DFT results

* Ba4Mg (I4/m): PET-OMat-S (machine-learned potential) conventional cell volume 553.0 Å³, number of atoms in the cell 10